Calculated properties

At the r2SCAN+rVV10 shifted to the HSE06 gap level, AgCd2AlTe4 [I-42m, tetragonal] shows a calculated E_onset − Eg of 0.10 eV, a direct absorption edge (α = 10 μm⁻¹) of 2.91 eV, a direct absorption coefficient at 589 nm of 2.8 per μm and an ideal solar cell efficiency for a 0.5 μm thick absorber with direct absorption only of 23.2 %. At the hybrid DFT (HSE06) level, Gd7TaV7O29(BO3) [Cm, monoclinic] shows a volume of 13 Å³/atom. According to r2SCAN+rVV10, C10H16CuIN4S2 [C2/c, monoclinic] has an electron effective mass along [010] of 1.2 m_e, a me* at 9° from the (100) plane normal of 10 m_e and an effective mass of electrons at an angle of 9° to the crystallographic c axis of 43 m_e. According to DFT (r2SCAN), a CuZn/4H-SiC (000-1) Schottky contact has an interfacial energy per unit area (γ_int) of 2.35 J m⁻². At the r2SCAN+rVV10 level, AgMg3Cl8 [C2/m, monoclinic] shows a mh at 14° to [100] of 1.3 m_e, a mh* along b of 2.8 m_e and a hole effective mass at 14° from the c* axis of 3.5 m_e. According to r2SCAN+U, clinopyroxene CaFeGe2O6 has a number of electrons in occupied 3d states per Fe atom of 6.2, a normalized first moment of the occupied Fe 3d projected density of states about the VBM of -3.39 eV, a number of electrons in occupied 4s states per Ge atom of 0.5, a normalized first moment of the occupied Ge 4s projected density of states about the VBM of -9.42 eV, a number of electrons in occupied 4p states per Ge atom of 1.0 and a normalized first moment of the occupied Ge 4p projected density of states about the VBM of -6.38 eV. According to r2SCAN+U, Ca2ScWO6 [C2/m, monoclinic] has a conduction-band effective mass of 1.00 m_e. At the DFT (r2SCAN) level, gadolinium aluminate [R-3c, rhombohedral] (at 300 K) shows a median phonon MFP for thermal transport of 4.2 nm, a median velocity of the phonons responsible for heat conduction of 3.5 km s⁻¹ and a τ_median of heat-conducting phonons of 1.7 ps. At the hybrid DFT (HSE06) level, ZrRu2SiGe [Pmmn, orthorhombic] (2 + 2 superlattice) shows a formation energy per atom of -0.8 eV/atom. At the r2SCAN+rVV10 level, Hf2Sn [Cmmm, orthorhombic] shows a calculated band gap Eg of 0.0 eV. Measurements on WO3 (P21/c) find a cohesive energy of 2439.8 kJ/mol (enthalpy of atomisation at 298.15 K). According to DFT (r2SCAN), tungstic oxide [Pbcm, orthorhombic] has a cohesive energy with SOC of 6.32 eV/atom. According to DFT (r2SCAN), perovskite strontium tantalum oxynitride [I4/mcm, tetragonal] has a bulk elastic modulus of 196 GPa. As measured, Al2O3 (corundum, R-3c) has a size of the birefringence of 0.008 (single crystal, visible). As measured, Al2O3 (phase not stated) has an electronic permittivity of 3.1 (square of refractive index). As measured, Al2O3 (sapphire, R-3c) has a refractive index of 1.76 (visible). According to hybrid DFT (HSE06), post-perovskite aluminium oxide has a high-frequency dielectric constant of 3.27, a refraction index of 1.81, a Δn of 0.019, a below-bandgap Fresnel reflectance of 0.083 and an electronic polarizability αe of 4.20 Å³ per formula unit. At the r2SCAN+rVV10 level, CdI2-type nickel dioxide shows a magnetic moment per atom of 0.0 μB/atom. According to r2SCAN+rVV10 with HSE06 band edges, H in an interstitial position in alpha-tin(II) selenide [Pnma, orthorhombic] (in the growth that favours it most) has a formation energy for EF in the middle of the band gap of 1.57 eV. At the DFT (r2SCAN) level, Ca3Ag4Si3 [C2/m] shows a calculated band gap Eg of 0.0 eV.